According to r2SCAN+rVV10, triclinic C12H13Cl3N4O [P-1, no. 2] has a distance to the convex hull of 383 meV atom⁻¹, a cohesive energy of 4.60 eV per atom and a crystallographic density Dx of 1.60 g/cm3.